- 1T-WS2 (space group P-3m1): r2SCAN+rVV10 density of states within about 0.2 eV of the Fermi level 0.375 states/eV per atom, mean Fermi velocity 4.546 10⁵ m/s
- F1 O2 Rb5 (space group Cmcm, #63): r2SCAN+rVV10 hole mass (along a) 3.2 m_e, hole mass (along b) 45 m_e, hole mass (along c) 49 m_e
- YFePdSi<sub>2</sub> (yttrium iron palladium silicide) (space group I-4m2, #119), (1 0 0) face, 5.9 Å slab: DFT-r2SCAN calculated band gap 0.0 eV
- Y3Co3Al (space group Cmcm): DFT-r2SCAN magnetic moment 0.4 μB/atom
- scandium trifluoride (space group Pm-3m, #221): DFT-r2SCAN powder d 0.00 pm/V, largest d with pump and harmonic polarised alike 0.00 pm/V
- HoBi (space group Fm-3m), electrons: DFT-HSE06 Seebeck coefficient at 900 K (doping 1e+18 per cm³) -14 μV/K, Seebeck coefficient at 900 K (doping 1e+19 per cm³) -14 μV/K, Seebeck coefficient at 900 K (doping 1e+20 per cm³) -15 μV/K, Seebeck coefficient at 900 K (doping 1e+21 per cm³) -24 μV/K
- H2 Hf1 Te1 (space group R3m, #160), for T = 300 K: DFT-r2SCAN lattice thermal conductivity 7.4 W/(m K), isotopically pure lattice thermal conductivity 7.5 W/(m K), lattice thermal conductivity in 100 nm grains 4.9 W/(m K), lattice thermal diffusivity 4.0 mm²/s, isochoric heat capacity 1.85 MJ/(m³ K), heat capacity weighted anharmonic linewidth percent of frequency 3.5
- RbNaLa<sub>2</sub>Br<sub>8</sub> (rubidium sodium lanthanum bromide) (space group P2/m, #10): r2SCAN+rVV10 quadrupole coupling size (Na) 2.02 MHz, highest NQR line (Na) 1.03 MHz, field gradient Vzz (La) 9.98 ×10²¹ V/m², field gradient's asymmetry (La) 0.99, quadrupole coupling size (La) 49.7 MHz, highest NQR line (La) 9.52 MHz
- Mn<sub>4</sub>Nb<sub>2</sub>O<sub>9</sub> (manganese niobium oxide) (space group Cc, #9): r2SCAN+U hole mass (along a) 4.8 m_e, hole mass (along b) 16 m_e
- thallium monoselenide (space group Fm-3m, #225): r2SCAN+rVV10 density 8.85 g/cm³, energy above competing phases 30 meV/atom, cohesive energy 2.87 eV/atom, states at Fermi level 0.54 per eV per atom [experiment: TlSe (tetragonal, I4/mcm): density 8.2 g/cm³]
- La<sub>4</sub>Zr<sub>3</sub>O<sub>12</sub> (lanthanum zirconium oxide) (space group P1, #1), H at an interstitial site (H<sub>i</sub>): r2SCAN with HSE06 band edges transition level above valence band (+1/-1) 3.34 eV, transition level below conduction band (+1/-1) 2.13 eV
- Y2NiPtGa4 (space group Amm2): DFT-r2SCAN shear modulus 56.2 GPa, Young's modulus 144 GPa, Poisson ratio 0.28, density 8.30 g/cm³, hydrostatic bulk modulus 105 GPa, universal anisotropy index 0.81
- barium pyroborate (space group P-1, #2): DFT-r2SCAN shear modulus 18.0 GPa, Young's modulus 48.3 GPa, Poisson ratio 0.34, density 4.40 g/cm³, hydrostatic bulk modulus 36.6 GPa, universal anisotropy index 5.9
- HoMnSi (space group Pnma), (100) surface, ending in Si over Mn: DFT-r2SCAN work function 4.5 eV
- intermetallic Au<sub>2</sub>CuSn<sub>4</sub> (space group C2/m, #12), (010) plane strained biaxially by +3%: PET-OMat-S (machine-learned potential) volume 24 Å³/atom
- As2 Nb1 O8 Rb1 (space group C2/m, #12): DFT-r2SCAN mean Bader charge (Rb) 0.91 e, mean Bader charge (Nb) 2.99 e, mean Bader charge (As) 2.86 e, mean Bader charge (O) -1.20 e